trigonal LaZrPO₆ [P312] / MACE-MPA-0 (machine-learned potential) / lowest Γ-point phonon frequency excluding acoustic modes (imaginary reported as negative) 71.07 cm-1
orthorhombic CaMg₁₂Zn₅ [Immm] / r2SCAN / ΔE_f -0.03 eV atom⁻¹
Ho3Ag4Sn4 [Immm] / r2SCAN / ρλ product along the least favorable axis 65.5 ×10⁻¹⁶ Ω m²
hexagonal VMoGaC [P6̄m2] / r2SCAN / absorption cross section per unit volume of a small sphere in water from 400 to 700 nm 11 μm²/μm³ / absorption cross section per unit volume of a small sphere in water from 700 to 1350 nm 6.2 μm²/μm³